Simulation summary

Compound & Space group & Theory & Formation energy [eV/atom] \\
\hline
CoCuAl2 & Fm-3m & r2SCAN & -0.3 \\
SnBrF₃ & #129 & rev-vdW-DF2 & -2.0 \\
Lu2PtH2Se & P-6m2 & r2SCAN+D3 & -1.1 \\
Cs4BeAs2 & R-3m & PBE & -0.4 \\
ZnCu₂Mg₂Ge & #12 & r2SCAN & -0.1 \\
YBr4O(ClO2) & P-1 & r2SCAN+rVV10 & -1.0 \\
Al₅RuLu₃ & #189 & r2SCAN & -0.6 \\
MoCu4Be7 & P3m1 & r2SCAN & 0.0 \\